Compound & Space group & Method & Result \\
\hline
Li7GaSi2 & No. 38 & r²SCAN & cell volume V 291.2 Å³; number of formula units Z 2 \\
Na2V9O19 & No. 12 & PBE+U & cell volume V 705.6 Å³; number of atoms in the cell 60 \\
YGaTl & No. 189 & LDA & cell volume V 199.6 Å³; number of formula units Z 3 \\
PaNi2Ir3 & No. 191 & r²SCAN & cell volume V (Z = 1) 93.18 Å³ \\
Fe3AlC & No. 166 & r²SCAN & cell volume V (hexagonal axes, Z = 3) 166.5 Å³; volume per atom 11.10 Å³ \\
C12I4F6 & P21212 & r²SCAN+rVV10 & cell volume V (44 atoms) 787.2 Å³; volume per atom 17.89 Å³ \\
Mg2Cu2Si3 & No. 12 & r²SCAN & cell volume V (14 atoms) 211.0 Å³ \\
YNbO4 & No. 12 & MACE-MPA-0 (machine-learned potential) & cell volume V 381.4 Å³; number of formula units Z 4 \\